According to DFT (r2SCAN), AgBiP2S6 in P21 has a unit cell volume of 450.4 Å³ and a number of formula units Z of 2.

According to DFT (r2SCAN), HfZrGe2O8 in No. 119 has a unit cell volume (24 atoms) of 280.6 Å³.

At the DFT (r2SCAN) level, SnTe in P63/mmc shows a unit cell volume (Z = 2) of 131.8 Å³ and a volume per atom of 32.94 Å³.

According to DFT (r2SCAN), CoFe2Se4 in No. 12 has a unit cell volume of 275.5 Å³, a number of atoms in the cell of 14 and a volume per atom of 19.68 Å³.